Simulation summary

WC run on RbNaCdTe2 (space group I-4m2) finished: unit cell volume = 339.0 Å³, number of formula units Z = 2
rVV10 run on Hf2VSnS8 (space group P2/m) finished: unit cell volume = 263.7 Å³, number of atoms in the cell = 12
GGA-PBEsol run on LuAgSi (space group P-62m) finished: unit cell volume (9 atoms) = 165.2 Å³
PET-MAD-S 1.6 (machine-learned potential) run on CuAgZn4In2Se8 (space group Amm2) finished: unit cell volume = 781.7 Å³, number of formula units Z = 2, volume per atom = 24.43 Å³